{"formula": "TiSnTe3", "sg": "Pnma", "xc": "r²SCAN+rVV10", "formation energy [eV/atom]": -0.57}
{"formula": "tetragonal YCu6Si2", "sg": "P4/mmm, #123", "xc": "r2SCAN", "resistivity times mean free path along worst axis [×10⁻¹⁶ Ω m²]": 11.8}
{"formula": "CaTi3VSiN3", "sg": "Cmcm", "xc": "r2SCAN", "net magnetic moment [μB/atom]": 0.00}
{"formula": "cubic Li3Cu4F12", "sg": "Im-3, #204", "xc": "r2SCAN", "interband ε2 (0.5 eV)": 7.5, "interband ε2 (0.75 eV)": 7.0, "interband ε2 (1 eV)": 1.2, "interband ε2 (1.25 eV)": 0.07, "interband ε2 (1.5 eV)": 0.01, "interband ε2 (2 eV)": 0.21}
{"formula": "CdP2", "sg": "I4122", "xc": "r2SCAN", "remark": "signs depend on the cell's orientation", "piezoelectric stress coefficient (e14) [C/m²]": -0.27}
{"formula": "trigonal CdMg7S6Se2", "sg": "P3m1, #156", "xc": "HSE06", "calculated band gap [eV]": 3.44}
{"formula": "monoclinic CuSeO3", "sg": "P21/c, #14", "case": "600 K", "xc": "r²SCAN+rVV10", "lattice thermal conductivity (a) [W/(m K)]": 2.2, "lattice thermal conductivity (b) [W/(m K)]": 2.5, "lattice thermal conductivity (c) [W/(m K)]": 3.4}
{"formula": "MgCdO2", "sg": "R-3m", "xc": "vdW-DF2", "volume [Å³/atom]": 12.1}
{"formula": "SrZrGe2O7", "sg": "C2", "case": "holes", "xc": "HSE06 + spin-orbit coupling", "Seebeck coefficient at 900 K (doping 1e+18 per cm³) [μV/K]": 821, "Seebeck coefficient at 900 K (doping 1e+19 per cm³) [μV/K]": 623, "Seebeck coefficient at 900 K (doping 1e+20 per cm³) [μV/K]": 425, "Seebeck coefficient at 900 K (doping 1e+21 per cm³) [μV/K]": 229}
{"formula": "orthorhombic LaSb3O9", "sg": "Cmcm, #63", "case": "La vacancy, at the chemical potential limit most favorable to the defect", "xc": "r²SCAN with HSE06 band edges", "formation energy with Fermi level at valence band top (charge +1) [eV]": 5.87, "formation energy with Fermi level at valence band top (charge -1) [eV]": 7.64, "formation energy with Fermi level at valence band top (charge -2) [eV]": 8.54, "formation energy with Fermi level at valence band top (charge -3) [eV]": 10.06}
{"formula": "tetragonal V2Fe2Co2GaAl", "sg": "P-4m2, #115", "xc": "r2SCAN", "formation energy [eV/atom]": -0.29}
{"formula": "monoclinic Li3ZrV2S6", "sg": "C2/m, #12", "xc": "r2SCAN", "formation energy [eV/atom]": -1.55}